Computed values

La6C2O2N (C2/m) | r2SCAN | plasma frequency 3.17 eV | RMS Fermi velocity 4.95 ×10⁵ m/s | electrical resistivity times electron MFP 25.0 ×10⁻¹⁶ Ω m² | minimum plasma frequency 2.85 eV | maximum plasma frequency 3.35 eV | figure of merit ρλ along the optimal transport axis 22.2 ×10⁻¹⁶ Ω m²
rhombohedral La3TiAl8 (R3m) | r2SCAN | plasma frequency 2.58 eV | RMS Fermi velocity 3.36 ×10⁵ m/s | electrical resistivity times electron MFP 27.1 ×10⁻¹⁶ Ω m² | minimum plasma frequency 2.41 eV | maximum plasma frequency 2.66 eV | figure of merit ρλ along the optimal transport axis 24.9 ×10⁻¹⁶ Ω m²
rhombohedral CrHfN2 (R-3m) | r2SCAN | plasma frequency 5.55 eV | RMS Fermi velocity 7.49 ×10⁵ m/s | electrical resistivity times electron MFP 12.5 ×10⁻¹⁶ Ω m² | minimum plasma frequency 5.49 eV | maximum plasma frequency 5.66 eV | figure of merit ρλ along the optimal transport axis 12.2 ×10⁻¹⁶ Ω m²
C15 ScCo2 | r2SCAN | plasma frequency 3.59 eV | RMS Fermi velocity 2.69 ×10⁵ m/s | electrical resistivity times electron MFP 12.5 ×10⁻¹⁶ Ω m² | spin polarization of the current 37 %
Fe7Co2 (P-3m1) | r2SCAN | plasma frequency 5.83 eV | RMS Fermi velocity 6.79 ×10⁵ m/s | electrical resistivity times electron MFP 11.5 ×10⁻¹⁶ Ω m² | minimum plasma frequency 5.80 eV | maximum plasma frequency 5.84 eV | figure of merit ρλ along the optimal transport axis 11.1 ×10⁻¹⁶ Ω m²
orthorhombic Pd3Pt (Cmmm) | r2SCAN | plasma frequency 6.70 eV | RMS Fermi velocity 4.18 ×10⁵ m/s | electrical resistivity times electron MFP 5.70 ×10⁻¹⁶ Ω m² | minimum plasma frequency 6.47 eV | maximum plasma frequency 7.08 eV | figure of merit ρλ along the optimal transport axis 5.17 ×10⁻¹⁶ Ω m²
Ba2Au2In (C2/c) | r2SCAN | plasma frequency 2.72 eV | RMS Fermi velocity 3.76 ×10⁵ m/s | electrical resistivity times electron MFP 26.8 ×10⁻¹⁶ Ω m² | minimum plasma frequency 2.45 eV | maximum plasma frequency 3.01 eV | figure of merit ρλ along the optimal transport axis 22.6 ×10⁻¹⁶ Ω m²
monoclinic Cu3TeS2 (C2/m) | r2SCAN | plasma frequency 2.63 eV | RMS Fermi velocity 3.09 ×10⁵ m/s | electrical resistivity times electron MFP 23.8 ×10⁻¹⁶ Ω m² | minimum plasma frequency 2.10 eV | maximum plasma frequency 3.33 eV | figure of merit ρλ along the optimal transport axis 15.4 ×10⁻¹⁶ Ω m²
monoclinic NiPSe (P2_1/c) | r2SCAN | plasma frequency 2.53 eV | RMS Fermi velocity 2.73 ×10⁵ m/s | electrical resistivity times electron MFP 22.9 ×10⁻¹⁶ Ω m² | minimum plasma frequency 2.18 eV | maximum plasma frequency 2.90 eV | figure of merit ρλ along the optimal transport axis 18.5 ×10⁻¹⁶ Ω m²
hexagonal MgNi2Si (P6_3/mmc) | r2SCAN | plasma frequency 5.97 eV | RMS Fermi velocity 5.69 ×10⁵ m/s | electrical resistivity times electron MFP 8.37 ×10⁻¹⁶ Ω m² | minimum plasma frequency 5.07 eV | maximum plasma frequency 6.37 eV | figure of merit ρλ along the optimal transport axis 7.59 ×10⁻¹⁶ Ω m²
orthorhombic Sc6Cu5Au (Cmmm) | r2SCAN | plasma frequency 4.35 eV | RMS Fermi velocity 4.54 ×10⁵ m/s | electrical resistivity times electron MFP 12.6 ×10⁻¹⁶ Ω m² | minimum plasma frequency 4.10 eV | maximum plasma frequency 4.70 eV | figure of merit ρλ along the optimal transport axis 11.3 ×10⁻¹⁶ Ω m²
tetragonal Sr2Rh4ZnAs3 (P-4m2) | r2SCAN | plasma frequency 3.56 eV | RMS Fermi velocity 4.16 ×10⁵ m/s | electrical resistivity times electron MFP 17.9 ×10⁻¹⁶ Ω m² | minimum plasma frequency 3.37 eV | maximum plasma frequency 3.66 eV | figure of merit ρλ along the optimal transport axis 17.2 ×10⁻¹⁶ Ω m²